Computed values

According to r²SCAN, tetragonal Nb₂FePd (space group P4/mmm, tetragonal) has a reflectivity for light of wavelength 450 nm of 57 %, a reflectivity for light of wavelength 550 nm of 57 %, a reflectivity for light of wavelength 633 nm of 60 % and a reflectivity for light of wavelength 650 nm of 61 %. According to r2SCAN+rVV10, orthorhombic MgSb (space group Pnma, orthorhombic) has a reflectivity for light of wavelength 450 nm of 37 %, a reflectivity for light of wavelength 550 nm of 41 %, a reflectivity for light of wavelength 633 nm of 49 % and a reflectivity for light of wavelength 650 nm of 49 %. At the r²SCAN level, orthorhombic TiRuIrPt (space group Pmmm, orthorhombic) shows a reflectivity for light of wavelength 450 nm of 66 %, a reflectivity for light of wavelength 550 nm of 64 %, a reflectivity for light of wavelength 633 nm of 62 % and a reflectivity for light of wavelength 650 nm of 61 %. At the r2SCAN+rVV10 level, tetragonal BaCuAgSb₂ (space group P4/nmm, tetragonal) shows a reflectivity for light of wavelength 450 nm of 44 %, a reflectivity for light of wavelength 550 nm of 37 %, a reflectivity for light of wavelength 633 nm of 35 % and a reflectivity for light of wavelength 650 nm of 34 %.